Computed values

C15 Pt₂Er by r²SCAN -> unit cell volume 438.7 Å³, number of atoms in the cell 24
Ca₃ScNBi₂ (space group Immm, No. 71) by r²SCAN -> unit cell volume 352.6 Å³, number of atoms in the cell 14
Al₂AsN (space group P4/mmm, No. 123) by PET-OMAD-S (machine-learned potential) -> unit cell volume 54.50 Å³, number of atoms in the cell 4, volume per atom 13.62 Å³
AlGaBiInSb₄ (space group Aem2, No. 39) by r²SCAN -> unit cell volume 1093 Å³, number of formula units Z 4, volume per atom 34.17 Å³
TaSiAs (space group Pnma, No. 62) by r²SCAN -> unit cell volume 193.1 Å³, number of atoms in the cell 12
AuCuCa₂N (space group P4/mmm, No. 123) by OFR2 -> unit cell volume 90.05 Å³, number of formula units Z 1
Ti₅Te₄ (space group I4/m, No. 87) by GGA-PBEsol -> unit cell volume (18 atoms) 371.7 Å³
InKCl₃ (space group R3, No. 146) by r²SCAN -> unit cell volume (hexagonal axes, Z = 6) 950.9 Å³, volume per atom 31.70 Å³
PbFeCu (space group P4/nmm, No. 129) by r²SCAN -> unit cell volume 101.7 Å³, number of atoms in the cell 6
Si₂CGe (space group P3m1, No. 156) by PET-MAD-S 1.6 (machine-learned potential) -> unit cell volume 60.49 Å³, number of atoms in the cell 4
B₄H₄S₆ (space group P1, No. 1) by r²SCAN+D4 -> unit cell volume 247.9 Å³, number of atoms in the cell 14
AlGa₇ (space group Fm3̄m, No. 225) by r²SCAN -> unit cell volume (32 atoms) 560.6 Å³
BaAuSi (space group P-6m2) by GGA-PBEsol -> unit cell volume (3 atoms) 78.81 Å³
Al₂MoNaF₆ (space group Fm3̄m, No. 225) by HISS -> unit cell volume 627.8 Å³, number of atoms in the cell 40, volume per atom 15.69 Å³
Pd₂CaAsP₃ (space group Imm2, No. 44) by PET-OMat-S (machine-learned potential) -> unit cell volume 283.7 Å³, number of formula units Z 2, volume per atom 20.27 Å³
Cd₃BN₃ (space group P4/mmm, No. 123) by r²SCAN -> unit cell volume 93.95 Å³, number of formula units Z 1